Computed values

| compound | symmetry | system | theory | remark | result |
|---|---|---|---|---|---|
| monoclinic P₂S₇ | P2₁/c | missing phosphorus atom, site 4e at 0.34 0.71 0.82, in the growth that favours it most | r2SCAN+rVV10 with HSE06 band edges | From another starting structure this defect rearranged the whole cell, so a lower form exists, its energies are upper limits, and its levels may be wrong | formation energy at the VBM for charge state +1 0.02 eV; formation energy at the VBM for charge state 0 1.28 eV; formation energy at the VBM for charge state -1 2.81 eV |
| orthorhombic WTe₂(001)/monoclinic MoTe₂(001) interface | - | - | r2SCAN+rVV10 | - | work of separation (WoS) 0.34 J/m²; shortest distance across the interface 4.04 Å; Φ(WTe₂) − Φ(MoTe₂) -0.11 eV |
| cubic AlZnIrTi | F4̄3m | - | r2SCAN | - | elastic constant C11 204 GPa; elastic constant C12 175 GPa; elastic constant C44 121 GPa |
| orthorhombic Na₂LuMoO₈P | Ibca | zirconium dopant on a lutetium site | r2SCAN with HSE06 band edges | further charges may be stable | E(0/1+) - E_VBM 3.84 eV; E_CBM - E(0/1+) 1.87 eV |
| orthorhombic Bi₉Cd₄Sr₉ | Pbam | +2% biaxial strain in the (010) plane | MGGAC | - | theoretical electronic band gap 0.00 eV |
| Au2HfTe3 | C2/m | holes | HSE06+SOC | - | maximum PF/τ at 300 K 9.5 ×10¹⁰ W/(m K² s); maximum PF/τ at 600 K 23 ×10¹⁰ W/(m K² s); maximum PF/τ at 900 K 36 ×10¹⁰ W/(m K² s) |
| hexagonal InY₄N₃ | P6₃/mmc | (213̄0) facet | r2SCAN | - | work function φ 2.50 eV |
| triclinic C₁₈H₂₀CuN₆O₈ | P1̄ | - | r2SCAN+rVV10 | - | θ_CW -0.51 K |
| tetragonal In₄Au₄Ba | P4₂/nmc | - | r2SCAN | - | spectral width of the indefinite-permittivity range 0.00 eV; average imaginary part of the interband relative permittivity (800–2500 nm) 46 |
| monoclinic Mg₃Tl₂Cl₈ | C2/m | - | r2SCAN+rVV10 | - | effective mass of holes at 3° to the a-axis 0.58 m₀; valence-band hole effective mass at an angle of 3° to the reciprocal axis c* 1.5 m₀; m*_h,b 5.1 m₀ |
| β-cristobalite SiO₂ | Fd3̄m | - | r2SCAN | - | avg. Bader vol. (Si) 2.6 Å^3; avg. Bader vol. (O) 18.7 Å^3 |
| WTeSe | P-6m2 | - | r2SCAN+rVV10 and r2SCAN | - | hole Fröhlich coupling constant 0.044; hole-polaron binding energy E_b 1.2 meV; polaron mass for holes 0.64 m₀ |
| tetragonal Au₁₂CrMg₃ | P4/mmm | - | r2SCAN | - | K_0 129 GPa |
| monoclinic KAsF₄ | C2 | +0.75% biaxial strain in the (001) plane | r2SCAN | - | wavenumber of the lowest-lying optical phonon at the Brillouin zone centre (negative if imaginary) 89.30 cm⁻¹; average electronic part of the relative permittivity 2.131; isotropically averaged refractive index n(λ → ∞) 1.460 |
| tetragonal In₂AuHf₃ | P4/mmm | - | r2SCAN | - | K_0 119 GPa |
| tetragonal ordered Na₀.₅Li₀.₅GaSe₂ | I4̄ | - | HSE06 | - | theoretical smallest direct gap 3.07 eV; theoretical band gap with SOC 3.01 eV |
| Sc2Zr3 | R-3m | - | r2SCAN | - | slope of ln(magnetic moment) vs. ln(volume) 1.88; bulk modulus −V(∂P/∂V) 71.1 GPa |
| orthorhombic NiCu₂F₅ | Cmcm | (010) facet, terminated by 2 F, with 2 Cu beneath | r2SCAN | - | work function φ 5.78 eV |
| orthorhombic Al₂Sr₃P₄ | Pnnm | - | r2SCAN+rVV10 | - | Sr root mean square displacement (1D RMSD) at 298 K 0.100 Å; Al root mean square displacement (1D RMSD) at 298 K 0.088 Å; P root mean square displacement (1D RMSD) at 298 K 0.089 Å |
| trigonal RhSrTeO₆ | P3̄1c | - | r2SCAN shifted to the HSE06 gap | - | theoretical absorption onset energy minus bandgap 0.10 eV; threshold energy for direct absorption of 10 per micrometer 1.98 eV; direct absorption coefficient at 589 nm 21 per μm; ideal PCE at 0.5 μm absorber thickness (direct transitions only) 18.3 % |
| monoclinic Ca₂Sr₂BaSi₂N₆ | C2/c | - | an estimate of Ce³⁺'s light (r2SCAN+U ΔSCF and a learned potential's force constants, scaled to measurement) | - | est. Ce(III) 5d-to-4f transition energy in emission 0.89 eV |
| trigonal Zn₃PtRh₂ | P3̄m1 | - | r2SCAN | - | ρλ figure of merit along the worst transport axis 12.9 ×10⁻¹⁶ Ω m² |
| rhombohedral CaFe₂Sb₂P₆O₂₄ | R3̄ | - | r2SCAN+U | - | elastic constant C15 2.6 GPa |
| Sn(100)/YF₃(010) | - | - | r2SCAN+rVV10 | this method failed a lab check: a work of adhesion's change between two substrates | interfacial cleavage energy 0.290 J/m²; work of adhesion (capped at twice the metal surface energy) 0.290 J/m²; equilibrium contact angle 121 degrees |
| monoclinic Pd₆Fe₃Cr | P2₁/m | - | r2SCAN | - | avg. Bader vol. (Cr) 11.0 Å^3; avg. Bader vol. (Fe) 11.0 Å^3; avg. Bader vol. (Pd) 16.4 Å^3 |
| CdPt3O6 | Cmmm | - | r2SCAN | - | elastic constant C11 382 GPa; elastic constant C12 184 GPa; elastic constant C13 129 GPa; elastic constant C22 353 GPa; elastic constant C23 157 GPa; elastic constant C33 318 GPa |
| orthorhombic Sc₂YSbO₇ | Cmcm | - | r2SCAN | - | cell volume per atom 11.9 Å³/atom |
| cubic Si(110) with an orthorhombic K₂PtS₂(011) overlayer | - | - | r2SCAN+rVV10 with HSE06 band edges | - | valence band discontinuity ΔE_v (positive if higher in K₂PtS₂) 0.00142 eV; conduction band discontinuity ΔE_c (positive if higher in K₂PtS₂) 1.29 eV |
| monoclinic Ni₅Nd₂B₄ | C2/m | - | r2SCAN | - | elastic constant C46 -13.1 GPa |
| orthorhombic ZrLa₂S₅ | Pnma | hole transport | r2SCAN+SOC | - | thermoelectric power at 600 K and a carrier density of 1e+18 cm⁻³ 541 uV/K; thermoelectric power at 600 K and a carrier density of 1e+19 cm⁻³ 345 uV/K; thermoelectric power at 600 K and a carrier density of 1e+20 cm⁻³ 174 uV/K; thermoelectric power at 600 K and a carrier density of 1e+21 cm⁻³ 78 uV/K |
| monoclinic Ni₄Fe₃Nb₂ | C2/m | - | SevenNet-l3i5 (machine-learned potential) | - | G_H 43.08 GPa; E_Hill 118.7 GPa; isotropic Poisson ratio (VRH) 0.378; polycrystalline longitudinal elastic wave velocity v_l 5.031 km s⁻¹; transverse elastic wave velocity in the polycrystal 2.231 km s⁻¹; Debye characteristic temperature from elastic data 322.6 K |
| C20H28N4NiO14 | P-1 | - | r2SCAN+rVV10 | - | avg. Bader vol. (N) 15.6 Å^3; avg. Bader vol. (H) 3.4 Å^3; avg. Bader vol. (Ni) 8.9 Å^3; avg. Bader vol. (C) 8.8 Å^3; avg. Bader vol. (O) 16.4 Å^3 |